When tetragonal La6FeIn2 (#139) is calculated with DFT-r2SCAN, the E_form is -0.29 eV atom⁻¹. When monoclinic SnTaNbO6 (#8) is calculated with r2SCAN+rVV10, the E_above_hull is 104 meV per atom, the cohesion energy is 6.57 eV atom⁻¹, the mass density is 6.22 g/cc and the formation energy with SOC is -2.605 eV atom⁻¹. We ran DFT-PBEsol on rhombohedral NaPt2Se3 (#166) and found that its electron effective mass is 0.28 m_e. We ran DFT-r2SCAN on monoclinic CsAlF4·2H2O (#15) (300 K) and found that its lattice thermal conductivity is 1.2 W m⁻¹ K⁻¹, its monoisotopic lattice thermal conductivity is 1.2 W m⁻¹ K⁻¹, its lattice thermal conductivity including grain-boundary scattering (100 nm grains) is 1.1 W m⁻¹ K⁻¹, its lattice thermal diffusivity αL is 0.54 mm²/s and its constant-volume volumetric heat capacity ρc_v is 2.14 MJ/(m³ K). We ran DFT-r2SCAN on monoclinic Pd8GeBi2 (#12) and found that its ρλ along the worst axis is 24.0 ×10⁻¹⁶ Ω m². When hexagonal La3CoAlS7 (#173) is calculated with DFT-r2SCAN, the maximum integrated spin magnetization within an atomic sphere is 2.44 μ_B and the energy of the most stable non-altermagnetic spin configuration with respect to the most stable altermagnetic one is -2.2 meV per magnetic atom. We ran DFT-HSE06 on hexagonal FePt5 (10-10) (#189) (d_slab = 16.5 Å) and found that its vacuum work function is 5.23 eV. When BaZnGe (P63/mmc) is calculated with PBEsol+D3(BJ) (remark: doubtful: it includes the strain energy of another functional's geometry), the E_form is -0.51 eV atom⁻¹. When orthorhombic Sc3WO7 (#20) is calculated with r2SCAN+U, the magnetization M is 0.00 Bohr magnetons per atom. When rhombohedral La8PtP3Te4 (#166) is calculated with r2SCAN+rVV10, the plasma energy ħω_p is 1.87 eV, the root-mean-square Fermi velocity is 3.14 ×10⁵ m/s, the ρ0λ product is 49.7 ×10⁻¹⁶ Ω m², the ħω_p,min is 1.83 eV, the maximum plasma frequency is 1.95 eV and the resistivity–mean free path product along the best axis is 44.2 ×10⁻¹⁶ Ω m². When KCl (100) on top of TmNiSb (100) is calculated with r2SCAN+rVV10 with HSE06 band edges (remark: 4f levels left out), the valence-band offset (KCl minus TmNiSb) is -5.79 eV and the conduction-band offset (KCl minus TmNiSb) is 0.419 eV. When orthorhombic NiPt3 (#44) is calculated with r2SCAN + spin-orbit coupling, the MAE per unit volume is 2.36 MJ/m³, the magnetocrystalline anisotropy energy is 0.85 meV per magnetic atom, the anisotropy field is 15 T, the dimensionless magnetic hardness (κ) is 4.49, the upper limit of the energy product is 29 kJ/m³ and the spin contribution to the magnetization is 0.38 T. We ran r2SCAN+rVV10 shifted to the HSE06 gap on monoclinic C34H22S4 (#12) and found that its long-wavelength refractive index is 2.48, its high-frequency dielectric constant ε∞ is 6.16, its long-wavelength birefringence is 1.167, its optical birefringence at 589 nm is 3.288 and its direct absorption edge (α = 1 μm⁻¹) is 1.25 eV. We ran DFT-r2SCAN on ScTiN2 (P4/mmm) and found that its G is 193 GPa, its E is 461 GPa, its lateral contraction ratio ν is 0.19, its mass density is 4.85 g/cc, its B is 251 GPa and its universal elastic anisotropy (AU) is 0.00. We ran DFT-r2SCAN on rhombohedral Al2Co3 (#166) and found that its calculated energy band gap is 0.00 eV. We ran DFT-r2SCAN on tetragonal W3NiRh4 (#139) and found that its stiffness matrix element C11 is 415 GPa, its stiffness matrix element C12 is 256 GPa, its stiffness matrix element C13 is 234 GPa, its stiffness matrix element C33 is 449 GPa, its stiffness matrix element C44 is 173 GPa and its stiffness matrix element C66 is 220 GPa.